DFT results

HSE06 predicts that Tl₂ThU₃O₁₂ [R-3m] has a theoretical min. direct gap of 3.84 eV, a theoretical SOC-corrected band gap of 3.23 eV and a theoretical direct band gap with SOC of 3.34 eV. HSE06 predicts that RbGdMnSe₃ [Cmcm] has a theoretical min. direct gap of 2.98 eV. HSE06 gives K₂TiSnO₄ [Pmmn] a theoretical min. direct gap of 3.92 eV, a theoretical SOC-corrected band gap of 3.64 eV and a theoretical direct band gap with SOC of 3.92 eV. HSE06 gives Sr₂InRhO₅ [Cmc2₁] a theoretical min. direct gap of 2.82 eV and a theoretical SOC-corrected band gap of 2.75 eV. HSE06 predicts that Ba₄Hf₃S₁₀ [I4/mmm] has a theoretical min. direct gap of 1.80 eV, a theoretical SOC-corrected band gap of 1.43 eV and a theoretical direct band gap with SOC of 1.70 eV. r²SCAN+rVV10 gives Cs2CuI2Br4 [I4/mmm] a theoretical min. direct gap of 0.77 eV and a theoretical SOC-corrected band gap of 0.56 eV. r2SCAN predicts that ZnAlCrS4 [Imma] has a theoretical min. direct gap of 1.89 eV. HSE06 predicts that ScB₃O₆ [Ibam] has a theoretical min. direct gap of 5.83 eV, a crystal density of 3.24 g/cm³ and an E_hull (compound itself excluded from the hull) of 72 meV/atom. HSE06 gives Cs₂NaYAt₆ [Fm-3m] a theoretical min. direct gap of 3.62 eV, a theoretical SOC-corrected band gap of 2.94 eV and a theoretical direct band gap with SOC of 2.94 eV. HSE06 predicts that SrLa₂Te₄ [I-42d] has a theoretical min. direct gap of 1.93 eV and a theoretical SOC-corrected band gap of 1.63 eV. HSE06 gives Zn₂V₃O₈ [R-3m] a theoretical min. direct gap of 2.75 eV. r2SCAN predicts that RbFe2S3 [Cmcm] has a theoretical min. direct gap of 1.42 eV. HSE06 gives V3O5F [P21] a theoretical min. direct gap of 1.29 eV. r²SCAN+rVV10 predicts that C12H9ClN4Pt [C2/c] has a theoretical min. direct gap of 2.77 eV and a theoretical SOC-corrected band gap of 2.64 eV. HSE06 predicts that Cs₂PbMgI₆ [Fm-3m] has a theoretical min. direct gap of 3.21 eV, a theoretical SOC-corrected band gap of 2.37 eV and a theoretical direct band gap with SOC of 2.70 eV. HSE06 predicts that CeAg3Cl7 [Cm] has a theoretical min. direct gap of 1.40 eV, a theoretical SOC-corrected band gap of 1.23 eV and a theoretical direct band gap with SOC of 1.24 eV.